Calculations on LiCu3 (No. 221) with r2SCAN meta-GGA (remark: doubtful: it includes the strain energy of another functional's geometry) yield an energy of mixing from Li and Cu in the Fm-3m structure of -0.518 meV/atom.